Calculations on AgCu2AsS4 (Pmn21) with HSE06 yield a calculated bandgap energy of 1.16 eV. With r2SCAN+D3(BJ), we obtain for CuAuSn (F-43m) a calculated bandgap energy of 0.00 eV. With r2SCAN, we obtain for the Mg-Zr-In compound MgZr5In6 (C2/m) a calculated bandgap energy of 0.00 eV. With G0W0 with spin-orbit coupling, we obtain for CdAlAsS (Pmn2_1) a calculated bandgap energy of 2.42 eV. Calculations on Na5Li3S4 (Pm) with BEEF-vdW yield a calculated bandgap energy of 2.68 eV. With HSE06, we obtain for Sr2CaPN (P4/mmm) a calculated bandgap energy of 1.07 eV. Calculations on Tl3TaS4 (thallium tantalum sulfide) (I-43m) with HSE06 yield a calculated bandgap energy of 3.23 eV. In experiments on Tl3TaS4 (I-43m), the optical gap is 2.6 eV (optical transmittance edge). Calculations on P2O5 (Pnma) with r2SCAN+rVV10 yield a calculated bandgap energy of 6.00 eV. Experimentally, P2O5 (amorphous) has an optical gap of 8.6 eV (UV absorption edge). With DD-r2SCANH, we obtain for SrMg3O4 (strontium magnesium oxide) (Cmmm) (in the CaMg3O4 lattice) a calculated bandgap energy of 6.93 eV. With r2SCAN-L, we obtain for MoC (molybdenum carbide) (Cmcm) (at 8 GPa) a calculated bandgap energy of 0.00 eV. Experimentally, MoC (NaCl type, Fm-3m) at ambient pressure has a band gap of 0 eV (a metal, no gap). With rev-vdW-DF2, we obtain for SrGe2I3Br3 (Cm) a calculated bandgap energy of 2.32 eV. Calculations on the Y-Pd-Au compound Y2PdAu (Amm2) with r2SCAN yield a calculated bandgap energy of 0.00 eV. With HSE06, we obtain for Ag4BrCl6 (Cm) a calculated bandgap energy of 0.35 eV. With HSE06, we obtain for Ag4CuIn3 (P3m1) a calculated bandgap energy of 0.00 eV. Calculations on (CH3NH3)2AgRuCl6 (P-1) with HSE06 yield a calculated bandgap energy of 2.11 eV. Calculations on Zr2N (zirconium nitride) (P-3m1) with HSE06 yield a calculated bandgap energy of 0.00 eV.